Simulation summary

r2SCAN+U shifted to the HSE06 gap run on USrTl2Br8 [P-1] finished: computed excess of the optical onset over the energy gap = 0.06 eV, direct-transition absorption onset at α = 10 × 10⁴ cm⁻¹ = 4.94 eV, 589 nm absorption coefficient due to k-conserving transitions = 0.00 per μm, ideal PCE at 0.5 μm absorber thickness (direct transitions only) = 5.3 %
r2SCAN+U+rVV10 shifted to the HSE06 gap run on MoTlH2Br8 [P-1] finished: computed excess of the optical onset over the energy gap = 0.54 eV, direct-transition absorption onset at α = 10 × 10⁴ cm⁻¹ = 1.61 eV, 589 nm absorption coefficient due to k-conserving transitions = 19 per μm, ideal PCE at 0.5 μm absorber thickness (direct transitions only) = 11.5 %
r2SCAN+rVV10 shifted to the HSE06 gap run on AlSr3K3P4 [P63mc] finished: computed excess of the optical onset over the energy gap = 0.13 eV, direct-transition absorption onset at α = 10 × 10⁴ cm⁻¹ = 2.75 eV, 589 nm absorption coefficient due to k-conserving transitions = 3.0 per μm, ideal PCE at 0.5 μm absorber thickness (direct transitions only) = 23.1 %
r2SCAN shifted to the HSE06 gap run on RuAcRa2O6 [R-3] finished: computed excess of the optical onset over the energy gap = 0.50 eV, direct-transition absorption onset at α = 10 × 10⁴ cm⁻¹ = 3.12 eV, 589 nm absorption coefficient due to k-conserving transitions = 0.00 per μm, ideal PCE at 0.5 μm absorber thickness (direct transitions only) = 4.6 %
r2SCAN+rVV10 shifted to the HSE06 gap run on HfCe3K3S8 [R-3m] finished: computed excess of the optical onset over the energy gap = 0.13 eV, direct-transition absorption onset at α = 10 × 10⁴ cm⁻¹ = 5.21 eV, 589 nm absorption coefficient due to k-conserving transitions = 0.00 per μm, ideal PCE at 0.5 μm absorber thickness (direct transitions only) = 6.1 %
r2SCAN shifted to the HSE06 gap run on PtFrAtO6 [P312] finished: computed excess of the optical onset over the energy gap = 0.21 eV, direct-transition absorption onset at α = 10 × 10⁴ cm⁻¹ = 2.27 eV, 589 nm absorption coefficient due to k-conserving transitions = 0.00 per μm, ideal PCE at 0.5 μm absorber thickness (direct transitions only) = 15.1 %
r2SCAN+rVV10 shifted to the HSE06 gap run on UYTl2Se4 [P2/m] finished: computed excess of the optical onset over the energy gap = 0.01 eV, direct-transition absorption onset at α = 10 × 10⁴ cm⁻¹ = 1.26 eV, 589 nm absorption coefficient due to k-conserving transitions = 9.6 per μm, ideal PCE at 0.5 μm absorber thickness (direct transitions only) = 31.2 %
r2SCAN+rVV10 shifted to the HSE06 gap run on K4Pr3NpS8 [R-3m] (remark: 4f levels left out) finished: computed excess of the optical onset over the energy gap = 0.06 eV, direct-transition absorption onset at α = 10 × 10⁴ cm⁻¹ = 3.12 eV, 589 nm absorption coefficient due to k-conserving transitions = 3.2 per μm, ideal PCE at 0.5 μm absorber thickness (direct transitions only) = 24.0 %
r2SCAN+rVV10 shifted to the HSE06 gap run on ZrY3Cs3S8 [R-3m] finished: computed excess of the optical onset over the energy gap = 0.38 eV, direct-transition absorption onset at α = 10 × 10⁴ cm⁻¹ = 3.52 eV, 589 nm absorption coefficient due to k-conserving transitions = 0.00 per μm, ideal PCE at 0.5 μm absorber thickness (direct transitions only) = 3.5 %
r2SCAN shifted to the HSE06 gap run on Ag2YTbSe4 [Cmm2] (remark: 4f levels left out) finished: computed excess of the optical onset over the energy gap = 0.50 eV, direct-transition absorption onset at α = 10 × 10⁴ cm⁻¹ = 3.02 eV, 589 nm absorption coefficient due to k-conserving transitions = 0.0074 per μm, ideal PCE at 0.5 μm absorber thickness (direct transitions only) = 11.7 %
r2SCAN shifted to the HSE06 gap run on NbAm2ScO6 [P21/c] finished: computed excess of the optical onset over the energy gap = 0.07 eV, direct-transition absorption onset at α = 10 × 10⁴ cm⁻¹ = 1.17 eV, 589 nm absorption coefficient due to k-conserving transitions = 44 per μm, ideal PCE at 0.5 μm absorber thickness (direct transitions only) = 25.5 %
r2SCAN+U shifted to the HSE06 gap run on Ca2MnO4 [I4/mmm] finished: computed excess of the optical onset over the energy gap = 0.32 eV, direct-transition absorption onset at α = 10 × 10⁴ cm⁻¹ = 3.62 eV, 589 nm absorption coefficient due to k-conserving transitions = 0.00 per μm, ideal PCE at 0.5 μm absorber thickness (direct transitions only) = 5.6 %
r2SCAN shifted to the HSE06 gap run on Cu2SrSiS4 [I222] finished: computed excess of the optical onset over the energy gap = 0.90 eV, direct-transition absorption onset at α = 10 × 10⁴ cm⁻¹ = 3.41 eV, 589 nm absorption coefficient due to k-conserving transitions = 0.35 per μm, ideal PCE at 0.5 μm absorber thickness (direct transitions only) = 10.9 %
r2SCAN+rVV10 shifted to the HSE06 gap run on AuCuI2 [Pm] finished: computed excess of the optical onset over the energy gap = 0.05 eV, direct-transition absorption onset at α = 10 × 10⁴ cm⁻¹ = 2.87 eV, 589 nm absorption coefficient due to k-conserving transitions = 2.8 per μm, ideal PCE at 0.5 μm absorber thickness (direct transitions only) = 25.5 %
r2SCAN shifted to the HSE06 gap run on Li4CuH5 [R-3m] finished: computed excess of the optical onset over the energy gap = 0.00 eV, direct-transition absorption onset at α = 10 × 10⁴ cm⁻¹ = 2.07 eV, 589 nm absorption coefficient due to k-conserving transitions = 12 per μm, ideal PCE at 0.5 μm absorber thickness (direct transitions only) = 22.9 %
r2SCAN+U shifted to the HSE06 gap run on Ni2BiTbO6 [R3] (remark: 4f levels left out) finished: computed excess of the optical onset over the energy gap = 0.36 eV, direct-transition absorption onset at α = 10 × 10⁴ cm⁻¹ = 3.05 eV, 589 nm absorption coefficient due to k-conserving transitions = 0.00 per μm, ideal PCE at 0.5 μm absorber thickness (direct transitions only) = 10.6 %
r2SCAN+rVV10 shifted to the HSE06 gap run on Sn3TeS8 [R-3m] finished: computed excess of the optical onset over the energy gap = 0.92 eV, direct-transition absorption onset at α = 10 × 10⁴ cm⁻¹ = 1.91 eV, 589 nm absorption coefficient due to k-conserving transitions = 16 per μm, ideal PCE at 0.5 μm absorber thickness (direct transitions only) = 10.4 %
r2SCAN+rVV10 shifted to the HSE06 gap run on Sn2Rb2SbAs [P3m1] finished: computed excess of the optical onset over the energy gap = 0.07 eV, direct-transition absorption onset at α = 10 × 10⁴ cm⁻¹ = 1.94 eV, 589 nm absorption coefficient due to k-conserving transitions = 17 per μm, ideal PCE at 0.5 μm absorber thickness (direct transitions only) = 13.0 %
r2SCAN+rVV10 shifted to the HSE06 gap run on HgCdS2 [R3m] finished: computed excess of the optical onset over the energy gap = 0.02 eV, direct-transition absorption onset at α = 10 × 10⁴ cm⁻¹ = 2.36 eV, 589 nm absorption coefficient due to k-conserving transitions = 8.5 per μm, ideal PCE at 0.5 μm absorber thickness (direct transitions only) = 32.2 %
r2SCAN shifted to the HSE06 gap run on LaOSe [I4/mmm] finished: computed excess of the optical onset over the energy gap = 0.67 eV, direct-transition absorption onset at α = 10 × 10⁴ cm⁻¹ = 3.79 eV, 589 nm absorption coefficient due to k-conserving transitions = 0.00 per μm, ideal PCE at 0.5 μm absorber thickness (direct transitions only) = 11.5 %
r2SCAN shifted to the HSE06 gap run on RuSc2LiO6 [P21/c] finished: computed excess of the optical onset over the energy gap = 0.08 eV, direct-transition absorption onset at α = 10 × 10⁴ cm⁻¹ = 2.91 eV, 589 nm absorption coefficient due to k-conserving transitions = 0.00 per μm, ideal PCE at 0.5 μm absorber thickness (direct transitions only) = 9.0 %
r2SCAN shifted to the HSE06 gap with spin–orbit coupling run on SrRaTe2 [R-3m] finished: computed excess of the optical onset over the energy gap = 0.52 eV, direct-transition absorption onset at α = 10 × 10⁴ cm⁻¹ = 3.24 eV, 589 nm absorption coefficient due to k-conserving transitions = 0.00 per μm, ideal PCE at 0.5 μm absorber thickness (direct transitions only) = 6.7 %
r2SCAN+U shifted to the HSE06 gap run on V4O5F7 [P1] finished: computed excess of the optical onset over the energy gap = 0.18 eV, direct-transition absorption onset at α = 10 × 10⁴ cm⁻¹ = 3.34 eV, 589 nm absorption coefficient due to k-conserving transitions = 0.00 per μm, ideal PCE at 0.5 μm absorber thickness (direct transitions only) = 6.8 %
r2SCAN+rVV10 shifted to the HSE06 gap run on PaYS4 [C2/m] finished: computed excess of the optical onset over the energy gap = 0.33 eV, direct-transition absorption onset at α = 10 × 10⁴ cm⁻¹ = 3.22 eV, 589 nm absorption coefficient due to k-conserving transitions = 0.00 per μm, ideal PCE at 0.5 μm absorber thickness (direct transitions only) = 6.8 %
r2SCAN shifted to the HSE06 gap with spin–orbit coupling run on YbCaI4 [C2/m] finished: computed excess of the optical onset over the energy gap = 0.01 eV, direct-transition absorption onset at α = 10 × 10⁴ cm⁻¹ = 2.80 eV, 589 nm absorption coefficient due to k-conserving transitions = 0.00 per μm, ideal PCE at 0.5 μm absorber thickness (direct transitions only) = 10.1 %
r2SCAN+rVV10 shifted to the HSE06 gap run on Ga2CdI2Br2 [C2/m] finished: computed excess of the optical onset over the energy gap = 0.32 eV, direct-transition absorption onset at α = 10 × 10⁴ cm⁻¹ = 3.19 eV, 589 nm absorption coefficient due to k-conserving transitions = 0.00 per μm, ideal PCE at 0.5 μm absorber thickness (direct transitions only) = 5.2 %
r2SCAN shifted to the HSE06 gap run on AgCuAl2Se4 [I-42m] finished: computed excess of the optical onset over the energy gap = 0.05 eV, direct-transition absorption onset at α = 10 × 10⁴ cm⁻¹ = 3.28 eV, 589 nm absorption coefficient due to k-conserving transitions = 2.2 per μm, ideal PCE at 0.5 μm absorber thickness (direct transitions only) = 24.5 %
r2SCAN+U+rVV10 shifted to the HSE06 gap run on Fe2TlRbI8 [C2/m] finished: computed excess of the optical onset over the energy gap = 0.07 eV, direct-transition absorption onset at α = 10 × 10⁴ cm⁻¹ = 2.37 eV, 589 nm absorption coefficient due to k-conserving transitions = 0.00 per μm, ideal PCE at 0.5 μm absorber thickness (direct transitions only) = 17.1 %
r2SCAN shifted to the HSE06 gap run on PtHgSr3O6 [R-3c] finished: computed excess of the optical onset over the energy gap = 0.91 eV, direct-transition absorption onset at α = 10 × 10⁴ cm⁻¹ = 3.96 eV, 589 nm absorption coefficient due to k-conserving transitions = 0.00 per μm, ideal PCE at 0.5 μm absorber thickness (direct transitions only) = 2.7 %
r2SCAN+rVV10 shifted to the HSE06 gap run on RbNpI2Br6 [P-1] finished: computed excess of the optical onset over the energy gap = 0.00 eV, direct-transition absorption onset at α = 10 × 10⁴ cm⁻¹ = 2.13 eV, 589 nm absorption coefficient due to k-conserving transitions = 9.2 per μm, ideal PCE at 0.5 μm absorber thickness (direct transitions only) = 32.9 %
r2SCAN+rVV10 shifted to the HSE06 gap run on Ga2NaBr3 [I4/mmm] finished: computed excess of the optical onset over the energy gap = 0.01 eV, direct-transition absorption onset at α = 10 × 10⁴ cm⁻¹ = 3.04 eV, 589 nm absorption coefficient due to k-conserving transitions = 0.00 per μm, ideal PCE at 0.5 μm absorber thickness (direct transitions only) = 14.5 %
r2SCAN shifted to the HSE06 gap run on CeClF3 [C2/m] finished: computed excess of the optical onset over the energy gap = 0.13 eV, direct-transition absorption onset at α = 10 × 10⁴ cm⁻¹ = 2.79 eV, 589 nm absorption coefficient due to k-conserving transitions = 0.00 per μm, ideal PCE at 0.5 μm absorber thickness (direct transitions only) = 11.0 %